First-principles data

Co2GeO4 (#227); r²SCAN+U; volume of the conventional unit cell: 579.0 Å³; number of atoms in the cell: 56; volume per atom: 10.34 Å³
La3Y2 (#166); r2SCAN; volume of the conventional unit cell (hexagonal axes, Z = 3): 532.9 Å³
AsI2 (#2); rev-vdW-DF2 (remark: doubtful); volume of the conventional unit cell (6 atoms): 221.6 Å³
cubic perovskite O3PbZr; PBE; volume of the conventional unit cell: 74.16 Å³; number of atoms in the cell: 5
CuNiTi4 (#123); EAM (force field) (remark: doubtful: it relaxed to a cell whose proportions differ from the given one's by over 8%); volume of the conventional unit cell: 93.18 Å³; number of atoms in the cell: 6; volume per atom: 15.53 Å³
BeO4S (#82); PBEsol; volume of the conventional unit cell: 142.3 Å³; number of atoms in the cell: 12; volume per atom: 11.86 Å³
Al2SeSn (#122); PET-MAD-S 1.6 (machine-learned potential); volume of the conventional unit cell (Z = 4): 427.7 Å³
paramontroseite O2V; r²SCAN+rVV10; volume of the conventional unit cell: 123.8 Å³; number of atoms in the cell: 12; volume per atom: 10.31 Å³
CdZn2SeTe2 (P3m1); PBEsol+U; volume of the conventional unit cell: 166.7 Å³; number of formula units Z: 1
CdLaLi2 (#225); PBE; volume of the conventional unit cell (Z = 4): 374.3 Å³
BaSrAu4 (Immm); BEEF-vdW; volume of the conventional unit cell: 342.3 Å³; number of formula units Z: 2; volume per atom: 28.53 Å³
Ca2Sb2O7 (Fd-3m); r2SCAN; volume of the conventional unit cell (88 atoms): 1107 Å³
O5TiW (#107); LDA; volume of the conventional unit cell (Z = 2): 238.7 Å³
AsGaO4 (#74); HSE06; volume of the conventional unit cell (72 atoms): 915.8 Å³; volume per atom: 12.72 Å³
Cu6NbTi2 (#191); PET-MAD-S 1.6 (machine-learned potential); volume of the conventional unit cell: 119.2 Å³; number of atoms in the cell: 9
CsCr(SO4)2 (C2/m); r²SCAN+U; volume of the conventional unit cell: 362.2 Å³; number of atoms in the cell: 24